DFT results

orthorhombic Y$_2$Ir$_2$Zn (Immm) was studied in r²SCAN, where its formation energy equals -0.84 eV/atom.

Within HSE, monoclinic Mn(SO$_4$)$_2$ (C2/m) is found to have a calculated least direct gap of 3.18 eV.

In3SnSe4 (I4/mmm) was studied in r²SCAN+rVV10, where its permittivity at 633 nm (ε1) equals 3.5 and its permittivity at 633 nm (ε2) equals 6.9.

Within r²SCAN+SOC, monoclinic NaSrInAs$_2$ (C2/m) is found to have a valence spin splitting of 0.00 meV, a valence spin splitting coefficient α of 0.00 eV Å, a conduction spin splitting of 0.00 meV and a conduction spin splitting coefficient α of 0.00 eV Å.

Within r²SCAN+rVV10 with HSE06 band edges, Cd vacancy in CdSe (P63mc) (site 2b at 1/3 2/3 0.25, in the growth that favours it most) (remark: further charges may be stable) is found to have a formation energy with Fermi level at valence band top (charge +4) of 2.51 eV, a formation energy with Fermi level at valence band top (charge +3) of 1.83 eV, a formation energy with Fermi level at valence band top (charge +2) of 1.55 eV, a formation energy with Fermi level at valence band top (charge +1) of 2.65 eV, a formation energy with Fermi level at valence band top (charge 0) of 2.18 eV and a formation energy with Fermi level at valence band top (charge -1) of 2.47 eV.

S substituting for F in Na2TiF6 (P-31m) (1 in 18) was studied in HSE, where its lattice constant a equals 5.533 Å, its lattice constant c equals 4.754 Å, its mean distance from the doped site to its nearest neighbour equals 2.374 Å and its change in volume per atom equals 6.587 %.

Ni5Zn2Si (I4/mmm) was studied in r²SCAN, where its colour CIELAB (L*) equals 81, its colour CIELAB (a*) equals 0.00, its colour CIELAB (b*) equals 10 and its colour CIELAB (C*) equals 10.

Within r²SCAN+rVV10, orthorhombic GaAlS$_3$ (Cmc2$_1$) is found to have a barrier to sliding of 3.61 meV/Å².

F on N's site in amorphous Hf2Si2O5N2 (mean over sites) was studied in HSE (remark: this method failed its lab check in oxides; a learned potential made the glass), where its transition level above valence band (+2/0) equals 2.72 eV, its transition level below conduction band (+2/0) equals 1.66 eV, its transition level above valence band (+1/-1) equals 3.22 eV and its transition level below conduction band (+1/-1) equals 1.16 eV.

Within r²SCAN, the orthorhombic NiCuAl (001) surface (Cmcm) (non-spin-polarized) is found to have a work function of 4.78 eV.

Within r²SCAN+rVV10, the hexagonal La$_3$TiBi$_5$ (0001) surface (P6$_3$/mcm) (terminated by a half-occupied layer of TiBi$_2$ over La$_3$Bi$_3$) is found to have a work function of 3.83 eV.

Within r²SCAN, Mg2Ag5In (Pbam) is found to have a states at the Fermi level of 0.26 per eV per atom.

Within r²SCAN, BaPtF6 (R-3m) is found to have a bulk over shear modulus of 2.31, a longitudinal sound speed of 3.79 km/s, a transverse sound speed of 1.99 km/s, a mean sound speed of 2.22 km/s, a Debye temperature of 270 K and a minimum lattice thermal conductivity of 0.72 W/(m K).

Within r²SCAN+U, LiYMo3O8 (P3m1) is found to have an energy above hull of 83 meV/atom and a density of 5.31 g/cm³. When it is measured, the density is 5.72 g/cm³ (powder).

orthorhombic BaZn$_2$O$_3$ (Immm) was studied in r²SCAN+U, at the ground state's structure, where its estimated depth of Ce³⁺'s 5d level below the conduction band equals -0.27 eV.

C9H13N4NdO9 (P-1) was studied in r²SCAN+rVV10, where its elastic constant (C11) equals 39.3 GPa, its elastic constant (C12) equals 28.0 GPa, its elastic constant (C13) equals 26.6 GPa, its elastic constant (C22) equals 82.6 GPa, its elastic constant (C23) equals 24.0 GPa and its elastic constant (C33) equals 73.0 GPa.

orthorhombic Ag$_2$ZnScF$_7$ (Imm2) was studied in r²SCAN, where its energy above hull equals 12 meV/atom, its cohesive energy equals 4.25 eV/atom and its density equals 4.96 g/cm³.

Within r²SCAN+U, rhombohedral BaMn(CO$_3$)$_2$ (R-3) is found to have a calculated band gap of 4.12 eV.

Tl5Hg2I4Br5 (I4/mcm) was studied in HSE, where its calculated least direct gap equals 2.83 eV, its calculated band gap with spin-orbit coupling equals 2.64 eV and its calculated least direct gap with spin-orbit coupling equals 2.67 eV.

tetragonal Sc$_2$ZnGa (P4/mmm) was studied in GGA-PBEsol, where its formation energy equals -0.54 eV/atom.

Within r²SCAN, the triclinic Zr$_3$(AsO$_4$)$_4$(O$_2$)$_2$ (010) surface (P-1) (terminated by O over O and O, from the bulk band edges) is found to have a surface ionization energy of 8.65 eV.

Within HSE06+D3, hexagonal Xe (P6$_3$/mmc) (under biaxial strain of -3.6% in the (0001) plane) is found to have a volume of 68.2 Å³/atom.

Within r²SCAN, orthorhombic BaLaMg$_6$ (Amm2) is found to have a reflectance (450 nm) of 55 %, a reflectance (550 nm) of 62 %, a reflectance (633 nm) of 67 % and a reflectance (650 nm) of 67 %.

Within GGA-PBEsol, tetragonal Tl$_2$MnSiSe$_4$ (I-42m) (remark: not the ground state) is found to have a calculated gap between filled and empty levels of 0.000 eV.

SrCaPtAl (R3m) was studied in r²SCAN+rVV10, where its interband ε2 (3 eV) equals 2.7 and its interband ε2 (5 eV) equals 3.7.

Within HSE, the Na$_{i}$–Au$_{Si}$ center in diamond cubic Si is found to have a transition level above valence band (+1/0) of 0.27 eV, a transition level below conduction band (+1/0) of 0.88 eV, a transition level above valence band (0/-1) of 0.78 eV, a transition level below conduction band (0/-1) of 0.36 eV, a transition level above valence band (-1/-2) of 1.13 eV and a transition level below conduction band (-1/-2) of 0.01 eV.

AlGaN$_2$(100) [wurtzite (11-20)] on an InPO$_4$(011) substrate was studied in r²SCAN+rVV10 with HSE06 band edges, where its valence offset (film less substrate) equals 1.18 eV and its conduction offset (film less substrate) equals 1.04 eV.

Within HSE, trigonal Ga$_2$AlPAs$_2$ (P3m1) (under 8 GPa pressure) is found to have a volume of 20.2 Å³/atom.

SnPt3S4Se4 (P3m1) was studied in SCAN+rVV10, where its volume equals 21.2 Å³/atom.

Valence-band holes in rhombohedral Y$_3$In$_3$TiS$_8$ (R-3m) was studied in HSE06+SOC, where its Seebeck coefficient at 600 K (doping 1e+18 per cm³) equals 240 μV/K, its Seebeck coefficient at 600 K (doping 1e+19 per cm³) equals 240 μV/K and its Seebeck coefficient at 600 K (doping 1e+20 per cm³) equals 92 μV/K.

rhombohedral BaB$_2$PbO$_6$ (R-3) was studied in DD-r²SCANH, where its calculated smallest direct gap equals 5.454 eV.

Within r²SCAN+SOC, monoclinic Ag$_3$CuF$_6$ (P2$_1$/c) is found to have an orbital moments (spins along b, Cu) of 0.052 μB and an orbital moments (spins along [1 0 0.93], Cu) of 0.055 μB.